Compound & Symmetry & Case & Method & Near-Fermi-level density of states (DOS, window half-width ≈ 0.2 eV) [states/eV per atom] \\
\hline
BaIr2Sb2 & I4/mmm & - & WC & 0.554 \\
zirconium platinum silicide ZrPt$_{7}$Si$_{2}$ & I4/mmm, #139 & (100) facet, 7.9 Å film & optB88-vdW & 0.447 \\
LaAuZn2Ga & I-4m2 & - & WC & 0.715 \\
Ni5InSn2 & R3m & at 2 GPa & DFT-PBEsol & 0.593 \\